{"formula": "BaMoO3(100)/molybdenum diphosphide (111)", "xc": "r2SCAN+rVV10", "work of interfacial separation [J m⁻²]": 1.91, "smallest cross-interface atomic separation [angstrom]": 2.06, "contact potential [eV]": -1.83}
{"formula": "iridium(111)/BaAg2(011)", "xc": "r2SCAN+rVV10", "work of interfacial separation [J m⁻²]": 2.37, "smallest cross-interface atomic separation [angstrom]": 2.75, "contact potential [eV]": 3.27}